[rigid-ion Morse (force field)] GeO₄Zn₂ (No. 122): unit cell volume (Z = 4) = 337.3 Å³, volume per atom = 12.05 Å³
[PBEsol] Ba₂CaMgSe₆Zn₂ (No. 12): unit cell volume (24 atoms) = 610.4 Å³
[r2SCAN] AsSr (No. 71): unit cell volume (8 atoms) = 262.2 Å³
[PET-MAD-S 1.6+D3(BJ) (machine-learned potential)] InN₇Sc₅Y (No. 8): unit cell volume = 331.2 Å³, number of formula units Z = 2
[MACE-MPA-0 (machine-learned potential)] TaNiSi2 (I4/mmm): unit cell volume (Z = 2) = 107.8 Å³, volume per atom = 13.48 Å³
[rev-vdW-DF2] La₃Se₄ (No. 220): unit cell volume (Z = 4) = 737.8 Å³
[HSE06] Fe₅Sn (No. 65): unit cell volume (Z = 2) = 167.9 Å³, volume per atom = 13.99 Å³
[r²SCAN+U] CoGeNa₂O₄ (No. 7): unit cell volume (16 atoms) = 213.6 Å³